First-principles data

Formula	Space group	Functional	Reflectance at a wavelength of 450 nm [%]	Reflectance at a wavelength of 550 nm [%]	Reflectance at a wavelength of 633 nm [%]	Reflectance at a wavelength of 650 nm [%]
PdNi2Sb6	P-31m	r2SCAN meta-GGA	67	68	65	64
Cu7Co	Fm-3m	r2SCAN meta-GGA	62	71	75	76
Zn4MgCa2Si3	P-4m2	r2SCAN meta-GGA	53	49	49	48
GaPt2LaGe	P4/nmm	r2SCAN meta-GGA	43	44	51	51
Fe4MnMo	F-43m	r2SCAN meta-GGA	58	61	62	61
LaMn2Si2B	P4/mmm	r2SCAN meta-GGA	45	47	52	53
Nb14RhPt	Cmmm	r2SCAN meta-GGA	56	65	67	68
NdRhGe2	Cmcm	r2SCAN meta-GGA	38	46	52	52
AlNiFe2	P4/mmm	r2SCAN meta-GGA	57	52	59	61
Ga4ZnCu3Y2	P-4m2	r2SCAN meta-GGA	47	47	54	59
TiZrCS	P-6m2	r2SCAN meta-GGA	32	44	47	48
Ag6YCa5	Cmmm	r2SCAN meta-GGA	46	62	57	55
Pt4In	I4/m	r2SCAN meta-GGA	60	66	66	66
Zr5Si2As2	Cmce	r2SCAN meta-GGA	42	43	47	48
Sr2BiSnO6	P21/c	r2SCAN meta-GGA	17	17	15	14
GaNi2ScCa	Imm2	r2SCAN meta-GGA	53	51	57	57
La2ZnAl	P4/mmm	r2SCAN meta-GGA	66	60	58	59
BiPd2Mg8	C2/m	r2SCAN meta-GGA	68	71	71	71
SnGa2Rh5Ca2	P4/mbm	r2SCAN meta-GGA	45	53	57	57
SnLa4As2Te	P2/m	r2SCAN+rVV10	34	34	32	32
Sn6IrY2	Cmmm	r2SCAN meta-GGA	48	50	52	52
Fe4MoTi	F-43m	r2SCAN meta-GGA	57	61	61	61
Ir9Ta2Zr	P4/mmm	r2SCAN meta-GGA	58	54	50	49
Nb3B2As	P63/mmc	r2SCAN meta-GGA	48	51	50	50